DFT results

Q: What does r2SCAN give for Sn₂Ba₃ in P4₃2₁2, no. 96?
A: The m_n* parallel to the (001) plane is 1.3 m_0 and the c-axis electron effective mass is 1.5 m_0.

Task: estimate the r2SCAN result for CsCl-type AuMg.
Answer: elastic stiffness C11 112 GPa, elastic stiffness C12 82.6 GPa and elastic stiffness C44 56.6 GPa